When MoNbW6 in P4/mmm, no. 123 is calculated with DFT-r2SCAN, the interband ε2 (0.5 eV) is 40, the interband ε2 (0.75 eV) is 24, the interband ε2 (1 eV) is 24, the interband ε2 (1.25 eV) is 28, the interband ε2 (1.5 eV) is 30 and the interband ε2 (2 eV) is 26.
We ran DFT-r2SCAN on Ag3Au4La2 in Fmmm, no. 69 and found that its interband ε2 (3 eV) is 8.4 and its interband ε2 (5 eV) is 6.7.
When AsCaNi in I4_1md, no. 109 is calculated with DFT-r2SCAN, the interband ε2 (3 eV) is 4.8 and the interband ε2 (5 eV) is 5.6.
We ran DFT-r2SCAN on Y4Co3Al16 in P4/mmm and found that its interband ε2 (0.5 eV) is 34, its interband ε2 (0.75 eV) is 35, its interband ε2 (1 eV) is 41, its interband ε2 (1.25 eV) is 28, its interband ε2 (1.5 eV) is 29 and its interband ε2 (2 eV) is 24.
When AuHfZn3 in Pnma, no. 62 is calculated with DFT-r2SCAN, the interband ε2 (3 eV) is 18 and the interband ε2 (5 eV) is 6.3.
When BiPd3 in Pmma, no. 51 is calculated with DFT-r2SCAN, the interband ε2 (3 eV) is 12 and the interband ε2 (5 eV) is 7.1.
When ZrMn4P2 in P42/mnm is calculated with DFT-r2SCAN, the interband ε2 (3 eV) is 14 and the interband ε2 (5 eV) is 10.
We ran DFT-r2SCAN on B2Ir3Nd in P6/mmm, no. 191 and found that its interband ε2 (0.5 eV) is 41, its interband ε2 (0.75 eV) is 39, its interband ε2 (1 eV) is 23, its interband ε2 (1.25 eV) is 17, its interband ε2 (1.5 eV) is 21 and its interband ε2 (2 eV) is 26.
We ran DFT-r2SCAN on Au3Ta in P4/mmm, no. 123 and found that its interband ε2 (3 eV) is 13 and its interband ε2 (5 eV) is 8.1.
When Cu2Ga5Mg5 in C2/m, no. 12 is calculated with DFT-r2SCAN, the interband ε2 (0.5 eV) is 98, the interband ε2 (0.75 eV) is 54, the interband ε2 (1 eV) is 37, the interband ε2 (1.25 eV) is 32, the interband ε2 (1.5 eV) is 32 and the interband ε2 (2 eV) is 22.
When ordered CaPt2Sn0.5Ge1.5 in P-4m2, no. 115 is calculated with DFT-r2SCAN, the interband ε2 (3 eV) is 5.9 and the interband ε2 (5 eV) is 7.2.
We ran DFT-r2SCAN on Sc4Rh2CuGa in R-3m and found that its interband ε2 (0.5 eV) is 91, its interband ε2 (0.75 eV) is 50, its interband ε2 (1 eV) is 24, its interband ε2 (1.25 eV) is 11, its interband ε2 (1.5 eV) is 7.3 and its interband ε2 (2 eV) is 6.5.
When LaPdY2 in P4/mmm, no. 123 is calculated with DFT-r2SCAN, the interband ε2 (0.5 eV) is 64, the interband ε2 (0.75 eV) is 50, the interband ε2 (1 eV) is 34, the interband ε2 (1.25 eV) is 33, the interband ε2 (1.5 eV) is 26 and the interband ε2 (2 eV) is 17.
When Zr2SnC MAX phase in P63/mmc is calculated with DFT-r2SCAN, the interband ε2 (0.5 eV) is 22, the interband ε2 (0.75 eV) is 29, the interband ε2 (1 eV) is 23, the interband ε2 (1.25 eV) is 17, the interband ε2 (1.5 eV) is 17 and the interband ε2 (2 eV) is 16.
We ran DFT-r2SCAN on ErGe3Ni in Cmmm, no. 65 and found that its interband ε2 (3 eV) is 15 and its interband ε2 (5 eV) is 11.
We ran DFT-r2SCAN on AlNbTi2 in Cmcm, no. 63 and found that its interband ε2 (0.5 eV) is 100, its interband ε2 (0.75 eV) is 67, its interband ε2 (1 eV) is 38, its interband ε2 (1.25 eV) is 28, its interband ε2 (1.5 eV) is 27 and its interband ε2 (2 eV) is 24.
When Ag2RuY2 in I4/mmm, no. 139 is calculated with DFT-r2SCAN, the interband ε2 (3 eV) is 10 and the interband ε2 (5 eV) is 6.5.
We ran r2SCAN+rVV10 on 1T-SSeTi and found that its interband ε2 (0.5 eV) is 8.0, its interband ε2 (0.75 eV) is 10, its interband ε2 (1 eV) is 10, its interband ε2 (1.25 eV) is 12, its interband ε2 (1.5 eV) is 23 and its interband ε2 (2 eV) is 12.
We ran DFT-r2SCAN on In3Sc2Y3 in Immm, no. 71 and found that its interband ε2 (3 eV) is 13 and its interband ε2 (5 eV) is 5.7.
We ran DFT-r2SCAN on Y2VRu5Si2 in P4/mbm and found that its interband ε2 (0.5 eV) is 21, its interband ε2 (0.75 eV) is 13, its interband ε2 (1 eV) is 18, its interband ε2 (1.25 eV) is 31, its interband ε2 (1.5 eV) is 30 and its interband ε2 (2 eV) is 27.
We ran DFT-r2SCAN on Ga3Pd2RhZn3 in P-62m, no. 189 and found that its interband ε2 (0.5 eV) is 96, its interband ε2 (0.75 eV) is 49, its interband ε2 (1 eV) is 26, its interband ε2 (1.25 eV) is 22, its interband ε2 (1.5 eV) is 18 and its interband ε2 (2 eV) is 16.
We ran DFT-r2SCAN on Ag4In3Mg2 in R-3m, no. 166 and found that its interband ε2 (3 eV) is 13 and its interband ε2 (5 eV) is 2.0.
When Cu2Ni2Sb4Sr3 in P-3m1, no. 164 is calculated with r2SCAN+rVV10, the interband ε2 (3 eV) is 9.9 and the interband ε2 (5 eV) is 6.2.
We ran DFT-r2SCAN on Au3Mg4Zn in P4/mmm, no. 123 and found that its interband ε2 (0.5 eV) is 65, its interband ε2 (0.75 eV) is 37, its interband ε2 (1 eV) is 40, its interband ε2 (1.25 eV) is 44, its interband ε2 (1.5 eV) is 37 and its interband ε2 (2 eV) is 10.
When AlLaPt in Pnma, no. 62 is calculated with DFT-r2SCAN, the interband ε2 (0.5 eV) is 60, the interband ε2 (0.75 eV) is 54, the interband ε2 (1 eV) is 47, the interband ε2 (1.25 eV) is 39, the interband ε2 (1.5 eV) is 27 and the interband ε2 (2 eV) is 16.
When TiTaB in Cmcm is calculated with DFT-r2SCAN, the interband ε2 (3 eV) is 16 and the interband ε2 (5 eV) is 11.
We ran DFT-r2SCAN on In2Pt3Sb in Cmcm, no. 63 and found that its interband ε2 (3 eV) is 11 and its interband ε2 (5 eV) is 7.5.
When Ca5In2Si2 in Cmce, no. 64 is calculated with DFT-r2SCAN, the interband ε2 (3 eV) is 11 and the interband ε2 (5 eV) is 4.4.
We ran DFT-r2SCAN on CPZr2 in P6_3/mmc, no. 194 and found that its interband ε2 (0.5 eV) is 11, its interband ε2 (0.75 eV) is 5.6, its interband ε2 (1 eV) is 6.9, its interband ε2 (1.25 eV) is 10, its interband ε2 (1.5 eV) is 13 and its interband ε2 (2 eV) is 14.
When La2Pd2Pt4Si in I4/mmm, no. 139 is calculated with DFT-r2SCAN, the interband ε2 (0.5 eV) is 63, the interband ε2 (0.75 eV) is 43, the interband ε2 (1 eV) is 32, the interband ε2 (1.25 eV) is 31, the interband ε2 (1.5 eV) is 27 and the interband ε2 (2 eV) is 17.
We ran DFT-r2SCAN on Al5Ru6Zr in Immm, no. 71 and found that its interband ε2 (0.5 eV) is 90, its interband ε2 (0.75 eV) is 47, its interband ε2 (1 eV) is 29, its interband ε2 (1.25 eV) is 16, its interband ε2 (1.5 eV) is 11 and its interband ε2 (2 eV) is 8.3.
We ran DFT-r2SCAN on Bi3CuTi5 in P6_3/mcm, no. 193 and found that its interband ε2 (3 eV) is 12 and its interband ε2 (5 eV) is 13.